At the rMS-RPBEl level, Cd1 Hg1 Mg1 S3 in #44 shows a unit-cell volume (12 atoms) of 304.6 Å³.
At the r²SCAN level, ZrSiC2 in P63mc shows a unit-cell volume (Z = 2) of 107.1 Å³.
At the GFN1-xTB (tight binding) level, As3 In4 P1 in #121 shows a unit-cell volume (16 atoms) of 442.5 Å³.
At the rev-vdW-DF2 level, HfPt2S2Se4 in P3m1 shows a unit-cell volume of 194.6 Å³, a number of atoms in the cell of 9 and a volume per atom of 21.63 Å³.
At the GGA-PBEsol level, Al1 In2 N1 Sb2 in #119 shows a unit-cell volume (12 atoms) of 304.9 Å³.
At the GFN1-xTB (tight binding) level, C3Si in Imm2 shows a unit-cell volume of 152.6 Å³ and a number of formula units Z of 4.
At the GGA-PBE level, PbAl2HfO6 in P-3m1 shows a unit-cell volume of 124.9 Å³ and a number of atoms in the cell of 10.
At the PET-OMAD-S (machine-learned potential) level, Mo6 Ni7 in #166 shows a unit-cell volume (hexagonal axes) of 485.8 Å³ and a number of formula units Z of 3.